DFT results

PET-OMat-S (machine-learned potential) run on SnSiC2 (R3m) finished: cell volume (hexagonal axes, 12 atoms) = 160.5 Å³
DFT-LDA run on BaCaHf2O6 (I4mm, No. 107) finished: cell volume V = 274.7 Å³, number of formula units Z = 2